SrPt8P2 in C2/m, #12 by DFT (r2SCAN) -> N(E_F) with SOC 0.44 per eV per atom
Fe3GaO6 in Cm, #8 by r2SCAN+U -> maximum local magnetic moment 3.97 μ_B, magnetic polarization J 0.53 T, FM stabilisation energy against the most favourable competing order -177 meV per magnetic atom
BaCaCrF7 in P2/c, #13 by r2SCAN+U -> m_e* 16.00 m0
As2O3 in P21, (001) surface by band alignment in G0W0 (on r2SCAN's bands) -> G0W0 ionization potential of the most stable surface 7.47 eV, surface G0W0 electron affinity 1.79 eV
BaBiFeTiO6 in Pmc21, (110) surface by r2SCAN+U -> valence band maximum below the vacuum level 4.6 eV
Sc2S3 in R-3c, #167, -0.8% biaxial strain parallel to (11-20) by DFT (r2SCAN) -> lowest q = 0 optical phonon frequency ν_opt (minus sign if imaginary) 121.2 cm⁻¹, orientationally averaged electronic relative permittivity ε_r,∞ 7.441, polarization-averaged long-wavelength refractive index 2.728
SnGeC4 in P3m1, #156 by DFT-PBEsol -> calculated electronic band gap 0.0 eV
Rb2Na3Br5 in C2/m, #12, neutral Rb monovacancy, 30-atom supercell by PBEsol+D3(BJ) -> calculated largest E_g near the Fermi energy 4.143 eV, calculated E_gap (HOMO-LUMO) 0.000 eV
Lu3ScB8 in P6/mmm, -1% biaxial strain in the (11-20) plane by DFT (r2SCAN) -> lattice parameter c 3.614 angstrom, crystallographic density D_x 8.515 g cm⁻³, mean nearest-neighbour (NN) spacing 2.076 angstrom, shortest B–neighbor distance in the first coordination shell 1.809 angstrom, distance from B to its farthest first-shell neighbor 1.877 angstrom, ε_⊥ (normal to the (11-20) plane) 0.244 %
BaPtTe in I4_1md, #109 by HISS -> volume 29 Å^3/atom
Hf5MnRh4 in P4/mmm, #123 by DFT (r2SCAN) -> electric field gradient V_zz at Mn 1.30 ×10²¹ V/m², quadrupole asymmetry parameter for manganese 0.00, Mn NQCC (absolute value) 10.4 MHz, highest ν_NQR(Mn) 3.11 MHz
BaTaS3 in Pnma, #62 by DFT (r2SCAN) -> g(E_F) 0.29 per eV per atom